First-principles data

PbSn3Se2S2 in Cmmm was studied in WC (remark: doubtful: the cell and its end members may not have kept one structure), where its ΔE_mix vs. Cmmm PbSn3Se4 and Cmmm PbSn3S4 equals 18.27 meV per atom.